formula	space group	functional	bulk modulus B [GPa]
Ca2IrIn3	P6_3/mmc	DFT (r2SCAN)	72
Ba4Bi3MgO12	Im-3m	DFT (r2SCAN)	118